First-principles data

DFT-HSE06 predicts that Na2PuSbSe4 in P2/m has a theoretical smallest direct gap of 1.69 eV.

DFT-HSE06 gives NeP2 in No. 164 a theoretical smallest direct gap of 2.89 eV.

DFT-HSE06 predicts that CsBa2Ti2F11 in I-4m2 has a theoretical smallest direct gap of 3.26 eV.

r²SCAN+rVV10 predicts that CsOsH2Br8 in No. 2 has a theoretical smallest direct gap of 0.93 eV and a bandgap calculated with spin–orbit coupling (SOC) of 0.75 eV.

DFT-HSE06 predicts that RaGaSiH in P3m1 has a theoretical smallest direct gap of 1.42 eV, a bandgap calculated with spin–orbit coupling (SOC) of 1.04 eV and a theoretical SOC-corrected minimum direct gap of 1.38 eV.

DFT-HSE06 gives C16H14O6Zn in No. 4 a theoretical smallest direct gap of 3.51 eV and a bandgap calculated with spin–orbit coupling (SOC) of 3.50 eV.

HSE06 with spin-orbit coupling gives Zn2P2S6 (zinc hexathiohypodiphosphate) in No. 12 (structure relaxed with r2SCAN+rVV10) a theoretical smallest direct gap of 3.57 eV.

r²SCAN+rVV10 gives Ca2PbS3 in Cmcm a theoretical smallest direct gap of 1.86 eV.